Computed values

Crystal & Symmetry & Method & Remark & Result \\
\hline
La3Y2Pb3 & P63/mcm & DFT-r2SCAN & - & unit cell volume (16 atoms) 529.1 Å³ \\
Ni$_3$B (trinickel boride) & Pnma, No. 62 & optB88-vdW & - & unit cell volume (16 atoms) 151.5 Å³ \\
PtBaGe & P2$_1$3, No. 198 & DFT-PBEsol & - & unit cell volume (Z = 4) 307.0 Å³ \\
SrCaMg4O6 & C2 & DFT-HSE06 & - & unit cell volume 276.9 Å³; number of formula units Z 2 \\
SnNi$_3$N & Pm$\bar{3}$m, No. 221 & DFT-HSE06 & - & volume of the unit cell (5 atoms) 57.26 Å³ \\
CoFe$_2$V & Fm$\bar{3}$m, No. 225 & DFT-r2SCAN & - & volume of the unit cell 193.3 Å³; number of atoms in the cell 16; volume per atom 12.08 Å³ \\
BiTiSe$_2$ & P$\bar{6}$m2, No. 187 & PET-OMat-S (machine-learned potential) & - & volume of the unit cell 98.66 Å³; number of formula units Z 1 \\
YCo2B2 & Fmmm & MACE-MPA-0 (machine-learned potential) & - & unit-cell volume 237.8 Å³; number of formula units Z 4 \\
Ga$_3$InTe$_3$S & P3m1, No. 156 & HSE06+D3 & - & unit cell volume (8 atoms) 239.6 Å³; volume per atom 29.94 Å³ \\
HgMgSe$_2$ & P4/mmm, No. 123 & DFT-r2SCAN & - & cell volume V 89.37 Å³; number of formula units Z 1; volume per atom 22.34 Å³ \\
Be$_8$Cd$_7$PbO$_{16}$ & I$\bar{4}$, No. 82 & r2SCANh & - & cell volume V 670.1 Å³; number of atoms in the cell 64; volume per atom 10.47 Å³ \\
SnCa$_3$ & Pm$\bar{3}$m, No. 221 & DFT-r2SCAN & - & volume of the conventional unit cell 125.0 Å³; number of formula units Z 1; volume per atom 31.24 Å³ \\
Br₂CeI₂ & #15 & r2SCAN+rVV10 & - & volume of the unit cell 791.6 Å³; number of atoms in the cell 20; volume per atom 39.58 Å³ \\
In$_2$AgMg$_4$ & Cmmm, No. 65 & DFT-r2SCAN & - & cell volume V (Z = 2) 315.8 Å³ \\
MgAg$_2$GeS$_4$ & Pc, No. 7 & DFT-r2SCAN & - & unit cell volume (Z = 2) 358.4 Å³ \\
Cd2MgSe3 & P3m1 & r2SCAN+D3(BJ) & - & volume of the conventional unit cell 164.8 Å³; number of atoms in the cell 6 \\
Mg2Pb4S5Se & P3m1 & DFT-PBE & - & unit cell volume 380.9 Å³; number of formula units Z 1 \\
HfSi4C3Ge2 & I-4m2 & GFN1-xTB (tight binding) & doubtful: it relaxed to a cell whose proportions differ from the given one's by over 8% & unit-cell volume (20 atoms) 316.5 Å³ \\
NiLaF$_6$ & P$\bar{1}$, No. 2 & r2SCAN+U & - & volume of the unit cell (Z = 1) 93.20 Å³ \\
AlSe$_2$ & P$\bar{1}$, No. 2 & r2SCAN+D3(BJ) & - & unit cell volume (Z = 2) 155.3 Å³ \\
NiW$_4$P & P4/mcc, No. 124 & DFT-r2SCAN & - & cell volume V (12 atoms) 167.8 Å³ \\
AlNaK$_2$P$_2$ & Ibam, No. 72 & r2SCAN+rVV10 & - & volume of the conventional unit cell (Z = 4) 594.0 Å³; volume per atom 24.75 Å³ \\
Zn$_5$Mg$_2$Se$_2$Te$_5$ & R3m, No. 160 & PET-OMat-S (machine-learned potential) & - & unit cell volume (hexagonal axes) 1218 Å³; number of formula units Z 3; volume per atom 28.99 Å³ \\
AlZr$_4$C$_2$ & Cmcm, No. 63 & DFT-r2SCAN & - & cell volume (28 atoms) 468.7 Å³ \\
Ba2Sr3CaO6 & C2/m & r2SCAN+D3(BJ) & - & cell volume V (Z = 2) 425.8 Å³; volume per atom 17.74 Å³ \\
BiNiO$_4$B & Pnma, No. 62 & r2SCAN+U & - & volume of the unit cell 314.4 Å³; number of formula units Z 4 \\
SnInCu$_4$ & F$\bar{4}$3m, No. 216 & DFT-PBEsol & - & unit-cell volume 355.6 Å³; number of atoms in the cell 24; volume per atom 14.82 Å³ \\
zinc-blende beryllium telluride & - & GFN1-xTB (tight binding) & - & unit cell volume 171.3 Å³; number of formula units Z 4 \\
PtMgLa$_2$Se$_5$ & Pmc2$_1$, No. 26 & r2SCAN+rVV10 & - & unit-cell volume (Z = 4) 902.5 Å³ \\
15R-SiC & R3m & DFT-PBE & - & cell volume (hexagonal axes, 30 atoms) 314.5 Å³ \\
Mn5Ni & P-62m & OFR2 & - & conventional cell volume 61.63 Å³; number of atoms in the cell 6 \\
Pb4SeTe3 & R-3m & GFN1-xTB (tight binding) & - & volume of the conventional unit cell (hexagonal axes) 696.7 Å³; number of atoms in the cell 24 \\